Sr$_2$SnSiO$_6$ [Fm$\bar{3}$m] by HSE06 => magnetization M 0.0 Bohr magnetons per atom
ScMgCuHg [F$\bar{4}$3m] by r²SCAN => magnetization M 0.0 Bohr magnetons per atom
CsAgF$_6$ [R$\bar{3}$] by r2SCAN+rVV10 => magnetization M 0.0 Bohr magnetons per atom
CoAl$_2$ [I4/mmm] by r²SCAN => magnetization M 0.3 Bohr magnetons per atom
CsCd$_2$As$_2$ [I4/mmm] by PBEsol => magnetization M 0.0 Bohr magnetons per atom
Nb8SeS [P4/nmm] by r2SCAN+rVV10 => magnetization M 0.0 Bohr magnetons per atom
CsAlTe$_2$ [C2/c] by PBE => magnetization M 0.0 Bohr magnetons per atom
CsVS$_2$ [Immm] by r2SCAN+rVV10 => magnetization M 0.0 Bohr magnetons per atom